DFT results

Formula; Space group; System; Functional; Remark; Result
orthorhombic Mg2 N3 V1; Cmc2_1; Mg(V) center; r2SCAN with HSE06 band edges; -; "number of unpaired electrons in the +3 charge state 0.00; number of unpaired electrons in the +2 charge state 1; number of unpaired electrons in the -2 charge state 1; number of unpaired electrons in the -3 charge state 0.00"
HfCuZnSn; Pmmm; -; r2SCAN; -; "EFG tensor eigenvalue Vzz for Hf -8.76 ×10²¹ V/m²; Hf quadrupolar asymmetry parameter ηQ 0.46; absolute value of eQV_zz/h at the hafnium nucleus 714 MHz; Hf NQR frequency ν_NQR (highest line) 150 MHz; EFG tensor eigenvalue Vzz for Cu 2.55 ×10²¹ V/m²; Cu quadrupolar asymmetry parameter ηQ 0.38"
In2Ga4Te5Se; Cm; -1.5% biaxial strain in the (010) plane; r2SCAN+D3(BJ); -; "strain energy Es 2.480 meV/atom; ⟨σ∥⟩ (tension positive) -0.798 GPa"
monoclinic F1 Sb1 Se2 Sn1; C2/m; -; HSE06+D3; -; formation energy -0.9 eV atom⁻¹
orthorhombic Cu1 Er2 Se1; Cmcm; -; phonons alone in r2SCAN, at 300 K; -; "electron λ_mfp (300 K, r2SCAN, any SOC correction applied) 5.2 nm; resistivity due to electron-phonon scattering at room temperature 48.03 μΩ-cm"
Zn0.375Mg0.625TiO3; R-3; configurationally random alloy; HSE06; -; "energy of the lowest conduction band near the k-point (0.13, 0.11, 0.35) above the valence-band top 5.21 eV; energy of the lowest conduction band near the k-point (0, 0, 0.14) above the valence-band top 5.33 eV"
trigonal Fe5 Ge1; P-3m1; +0.5% (11-20) biaxial strain; PBEsol+DMFT; -; "largest paramagnetic-state d-shell local moment at long times 2.267 μB; maximum instantaneous local moment of a d shell 2.569 μB"
rhombohedral B3 Bi1 C3 Lu2 Ni1 (0001); R3; spin-restricted; r2SCAN; -; γ_surf 1.4 J/m^2
monoclinic Br2 Cl1 Ge1 Tl1; Cm; -; r2SCAN+rVV10 shifted to the HSE06 gap; -; "static index of refraction (electronic only) 2.38; clamped-ion dielectric permittivity ε(∞) 5.69; 589 nm refractive index 2.64; zero-frequency electronic birefringence Δn(0) 0.304; Δn(589 nm) 0.380; direct optical absorption onset E_onset at 1 μm⁻¹ 1.44 eV"
orthorhombic Ba1 Cr1 F5; P2_12_12_1; -; r2SCAN+U; without LO-TO splitting; maximum zone-center phonon frequency (no LO-TO splitting) 632 cm^-1
hexagonal trititanium aluminide; P6_3/mmc; -; r2SCAN; -; "interband contribution to ε2 at 3 eV 16; interband contribution to ε2 at 5 eV 6.8"
orthorhombic Ca1 Fe1 O1 Se1; Cmc2_1; at 300 kelvin; r2SCAN; -; "phonon thermal conductivity in the a direction inside one 100 nm grain 3.3 W/m·K; lattice contribution to the thermal conductivity along b within one grain of size 100 nm 2.6 W/m·K; lattice contribution to the thermal conductivity along c within one grain of size 100 nm 3.5 W/m·K"
cubic Al1 Co1 Ir1 Nb1; F-43m; -; r2SCAN; -; g(EF) 0.050 per eV per atom
beta-Ga2Se3; Cc; As on Se's site, site 4a at 0.16 0.08 0.38, in the growth that favours it most; r2SCAN with HSE06 band edges; further charges may be stable; energy of defect formation with the Fermi level at the gap centre 0.55 eV
monoclinic I8 Pu2 Rb1 Sr1; P2/m; -; r2SCAN+U; -; net spin moment 0.9 μ_B/atom
triclinic C4H14F2N2O10P2U2; P-1; -; r2SCAN+rVV10; -; formation energy -1.4 eV atom⁻¹
Y2O3 glass; -; Ge(Y) center, average over sites; HSE06; "this method missed its lab check; a learned potential made the glass"; "0 → +1 charge transition level above the valence band top, atoms fixed in the relaxed structure of charge state 0 1.09 eV; energy separation from the vertical 0 → +1 level up to the conduction band edge 4.07 eV; 0 → -1 charge transition level above the valence band top, atoms fixed in the relaxed structure of charge state 0 4.02 eV; energy separation from the vertical 0 → -1 level up to the conduction band edge 1.13 eV; -1 → 0 charge transition level above the valence band top, atoms fixed in the relaxed structure of charge state -1 0.86 eV; energy separation from the vertical -1 → 0 level up to the conduction band edge 4.29 eV"
AlInAs2 (100) [P-4m2] [zincblende (110)]/PrAlO3 (11-20) [R-3c] interface; -; -; r2SCAN+rVV10; -; "work per unit area to separate the interface into two free surfaces 1.41 J/m^2; minimum interfacial distance 1.79 angstrom; interface dipole 1.23 eV"
tetragonal Ba2 S2 Se2 Zr1; I4/mmm; -; HSE06; -; "clamped-ion dielectric permittivity ε(∞) 6.59; index of refraction (n) 2.57; birefringence 0.063; reflectivity below the band gap 0.193; electronic contribution to the polarizability 31.5 Å³ per formula unit"
orthorhombic Cs1 Fe1 S3 Sc1; Cmcm; -; r2SCAN; -; "cesium 5p occupation number per atom 6.0; centre of gravity of the occupied Cs 5p states with respect to the top of the valence band -9.33 eV; iron 3d occupation number per atom 6.4; centre of gravity of the occupied Fe 3d states with respect to the top of the valence band -3.77 eV; scandium 3d occupation number per atom 1.7; sulfur 3p occupation number per atom 4.9"
Cu2ZrTe3; C2/m; -; r2SCAN with spin–orbit coupling; The undoped crystal's own electrons and holes change the coefficient by 10 μV/K or more up to 10¹⁹ per cm³ at 300 K, up to 10²⁰ at 600 K and up to 10²⁰ at 900 K, and the second set's often at heavier doping and lower temperature too. Those values, of which some even have their sign reversed, hang on the overlap, and on giving electrons and holes the same relaxation time. r2SCAN can close a real gap. HSE06 gives these bands a gap of 0.19 eV; "smallest principal value of intrinsic σ/τ at room temperature 1.5 ×10¹⁸ per Ω m s; smallest principal value of intrinsic σ/τ at 600 K 2.5 ×10¹⁸ per Ω m s; smallest principal value of intrinsic σ/τ at 900 K 3.7 ×10¹⁸ per Ω m s"
rhombohedral Ce1 Cr2 O6 V1; R3; -; r2SCAN+U shifted to the HSE06 gap; -; "calculated excess of the optical onset over the energy gap 0.02 eV; direct optical absorption onset E_onset at 10 μm⁻¹ 2.32 eV; coefficient of direct absorption for 589 nm light 0.00 per μm; photovoltaic efficiency limit of a 0.5 μm film from direct optical transitions 6.1 %"
Co2Mn0.75Ti0.25Sn; Fm-3m; configurationally random alloy; r2SCAN; -; "ΔE_mix 0.8 meV/atom; regular solution parameter Ω 0.016 eV per shared site; net spin magnetization 1.07 μ_B/atom; density 9.00 g cm⁻³; excess volume relative to Vegard's law 0.1 %"
terlinguaite (Hg2OCl); -; at 300 kelvin; r2SCAN; -; "phonon thermal conductivity 1.1 W/m·K; isotope-pure lattice thermal conductivity (LTC) 1.1 W/m·K; lattice thermal conductivity at a crystallite size of 100 nm 0.87 W/m·K; thermal diffusivity α (lattice only) 0.60 mm²/s; heat capacity at constant volume (Cv) 1.83 MJ/(m³ K); specific-heat-weighted anharmonic phonon linewidth in percent of frequency 4.7"